Calculated properties

Task: estimate the HSE06 result for CaMn2Sb2 [P-3m1, no. 164].
Answer: magnetic moment 0.00 μB per formula unit

Task: estimate the r²SCAN result for TaIr [Pmma, no. 51].
Answer: magnetic moment 0.00 μB per formula unit

Task: estimate the r²SCAN result for Pb2IrO4 [Pbam, no. 55].
Answer: magnetic moment 0.00 μB per formula unit

Q: What does r²SCAN give for PbLu3V4O16 [I-42m, no. 121]?
A: The magnetic moment is 0.00 μB per formula unit.

Q: What does rev-vdW-DF2 give for Li2PdAg2 [P4/mmm, no. 123]?
A: The magnetic moment is 0.00 μB per formula unit.

Q: What does r²SCAN+D4 give for HfH2TeO6 [Cm]?
A: The magnetic moment is 0.00 μB per formula unit.

Task: estimate the r²SCAN result for NiIr3Si2 [P-4m2].
Answer: magnetic moment 0.00 μB per formula unit

Q: What does HSEsol give for Sr2MnWO6 [Fm-3m, no. 225] (remark: other calculations of this phase find no net moment)?
A: The magnetic moment is 5.00 μB per formula unit.

Q: What does r²SCAN+rVV10 give for PaCl4 (protactinium tetrachloride) [I4_1/amd, no. 141]?
A: The magnetic moment is 0.00 μB per formula unit.

Q: What does PBEsol give for LaMn2Li3 [P6/mmm, no. 191]?
A: The magnetic moment is 0.00 μB per formula unit.

Task: estimate the HSE06+D3 result for LiInS2 [Pna21].
Answer: magnetic moment 0.00 μB per formula unit

Q: What does LDA give for YTiFe4 [F-43m, no. 216] (remark: doubtful)?
A: The magnetic moment is 5.33 μB per formula unit.